Calculated properties

When BaSrTe2 in P-3m1 (temperature: 300) is calculated with Boltzmann equation in PET-MAD, on a structure that the potential relaxed and DFT didn't, the directionally averaged lattice contribution to the thermal conductivity at room temperature (MLFF + BTE) is 4.96 W m-1 K-1, the maximum directional lattice thermal conductivity κ_lat at room temperature (BTE with MLIP force constants) is 4.99 W m-1 K-1, the MLIP-BTE phonon thermal conductivity at room temperature, minimised over all directions is 4.94 W m-1 K-1, the κL anisotropy (max/min) at room temperature from the phonon BTE with an ML potential is 1.01, the Tr(κL)/3 of the isotope-pure crystal at room temperature from the phonon Boltzmann equation with an ML interatomic potential is 5.12 W m-1 K-1 and the mean ratio of phonon linewidth to phonon frequency at room temperature from the Boltzmann equation with MLIP force constants is 1.07 %.